Computed values

Q: What does PBEsol+DMFT give for Co₃PtN (cobalt platinum nitride) (space group Pm3̄m)?
A: The electronic heat capacity coefficient γ is 92.35 mJ/(mol K²).

Task: estimate the r2SCAN+rVV10 result for PtH₂Cl₆ (space group C2/c).
Answer: isochoric heat capacity (50 K) 67.5 J/(mol K), isochoric heat capacity (100 K) 119.7 J/(mol K), isochoric heat capacity (200 K) 170.1 J/(mol K), isochoric heat capacity (298 K) 189.0 J/(mol K), isochoric heat capacity (600 K) 203.4 J/(mol K) and isochoric heat capacity (1000 K) 211.5 J/(mol K)